At the r2SCAN level, Hf3IrAl3Si2 [P-62m] shows a unscreened plasma energy of free electrons of 3.12 eV, a least unscreened plasma energy over polarisations of 2.28 eV, a lowest plasmon of 18.91 eV, a sunlight absorbed by an opaque piece of 45 %, a daylight through a 10 nm film of 19 % and a width of hyperbolic range of 0.00 eV.

According to r2SCAN, Zn3CuIr [C2/m, no. 12] has a unscreened plasma energy of free electrons of 4.89 eV, a least unscreened plasma energy over polarisations of 4.14 eV, a lowest plasmon of 15.83 eV, a plasmonic quality −ε1/ε2 at 633 nm of 0.23, a sunlight absorbed by an opaque piece of 39 % and a daylight through a 10 nm film of 26 %.

According to r2SCAN, Ir3HfSc2Ge3 [Amm2, no. 38] has a unscreened plasma energy of free electrons of 4.00 eV, a least unscreened plasma energy over polarisations of 1.84 eV, a lowest plasmon of 20.70 eV, a sunlight absorbed by an opaque piece of 49 %, a daylight through a 10 nm film of 30 % and a width of hyperbolic range of 0.65 eV.

According to r2SCAN, In3Ag4MgBa2 [P-4m2, no. 115] has a unscreened plasma energy of free electrons of 4.03 eV, a least unscreened plasma energy over polarisations of 3.71 eV, a lowest plasmon of 8.82 eV, a plasmonic quality −ε1/ε2 at 633 nm of 0.72, a sunlight absorbed by an opaque piece of 33 % and a daylight through a 10 nm film of 34 %.

According to r2SCAN, Rh2Sr2As [C2/c, no. 15] has a unscreened plasma energy of free electrons of 1.69 eV, a least unscreened plasma energy over polarisations of 1.16 eV, a lowest plasmon of 11.20 eV, a sunlight absorbed by an opaque piece of 50 %, a daylight through a 10 nm film of 32 % and a width of hyperbolic range of 0.00 eV.

At the r2SCAN level, NiSbF [Pmmn, no. 59] shows a unscreened plasma energy of free electrons of 4.90 eV, a least unscreened plasma energy over polarisations of 2.97 eV, a lowest plasmon of 13.11 eV, a sunlight absorbed by an opaque piece of 44 %, a daylight through a 10 nm film of 31 % and a width of hyperbolic range of 0.00 eV.

At the r2SCAN level, RuIr6Ga [P4/mmm] shows a unscreened plasma energy of free electrons of 5.58 eV, a least unscreened plasma energy over polarisations of 4.40 eV, a plasmonic quality −ε1/ε2 at 633 nm of 0.34, a sunlight absorbed by an opaque piece of 27 %, a daylight through a 10 nm film of 8 % and a width of hyperbolic range of 0.00 eV.

At the r2SCAN level, AuPtCa6 [Amm2, no. 38] shows a unscreened plasma energy of free electrons of 3.10 eV, a least unscreened plasma energy over polarisations of 2.86 eV, a lowest plasmon of 9.41 eV, a plasmonic quality −ε1/ε2 at 633 nm of 1.1, a sunlight absorbed by an opaque piece of 33 % and a daylight through a 10 nm film of 52 %.

At the r2SCAN+rVV10 level, BaAg2BiSb [P4/nmm] shows a unscreened plasma energy of free electrons of 4.16 eV, a least unscreened plasma energy over polarisations of 1.35 eV, a lowest plasmon of 1.67 eV, a width of clear window above plasmon of 0.00 eV, a sunlight absorbed by an opaque piece of 50 % and a daylight through a 10 nm film of 30 %.

According to r2SCAN, ZnNiLa2C [P4/mmm, no. 123] has a unscreened plasma energy of free electrons of 4.31 eV, a least unscreened plasma energy over polarisations of 3.78 eV, a lowest plasmon of 5.87 eV, a plasmonic quality −ε1/ε2 at 633 nm of 0.23, a sunlight absorbed by an opaque piece of 39 % and a daylight through a 10 nm film of 30 %.

According to r2SCAN+rVV10, La5Se5S2 [C2/m, no. 12] has a unscreened plasma energy of free electrons of 1.78 eV, a least unscreened plasma energy over polarisations of 0.94 eV, a lowest plasmon of 0.94 eV, a width of clear window above plasmon of 0.01 eV, a sunlight absorbed by an opaque piece of 78 % and a daylight through a 10 nm film of 81 %.

At the r2SCAN level, AlAgPdZr [F-43m, no. 216] shows a unscreened plasma energy of free electrons of 3.88 eV, a lowest plasmon of 13.45 eV, an interband onset of 0.37 eV, a sunlight absorbed by an opaque piece of 49 %, a daylight through a 10 nm film of 33 % and a mean interband ε2 from 800 to 2500 nm of 28.

At the r2SCAN level, In3MgY4 [I4/mmm, no. 139] shows a unscreened plasma energy of free electrons of 3.00 eV, a least unscreened plasma energy over polarisations of 2.78 eV, a lowest plasmon of 12.32 eV, a plasmonic quality −ε1/ε2 at 633 nm of 0.13, a sunlight absorbed by an opaque piece of 43 % and a daylight through a 10 nm film of 22 %.

According to r2SCAN, Au6Cu2Pd [C2/m, no. 12] has a unscreened plasma energy of free electrons of 7.16 eV, a least unscreened plasma energy over polarisations of 6.67 eV, a plasmonic quality −ε1/ε2 at 633 nm of 0.75, a sunlight absorbed by an opaque piece of 28 %, a daylight through a 10 nm film of 36 % and a width of hyperbolic range of 0.00 eV.

At the r2SCAN level, Sn2Pt2Y [P4/nmm, no. 129] shows a unscreened plasma energy of free electrons of 5.08 eV, a least unscreened plasma energy over polarisations of 4.95 eV, a lowest plasmon of 13.47 eV, a plasmonic quality −ε1/ε2 at 633 nm of 0.29, a sunlight absorbed by an opaque piece of 43 % and a daylight through a 10 nm film of 35 %.

At the r2SCAN level, Sn2In2Mg3 [C2/m, no. 12] shows a unscreened plasma energy of free electrons of 5.03 eV, a least unscreened plasma energy over polarisations of 4.28 eV, a lowest plasmon of 12.16 eV, a plasmonic quality −ε1/ε2 at 633 nm of 0.11, a sunlight absorbed by an opaque piece of 35 % and a daylight through a 10 nm film of 12 %.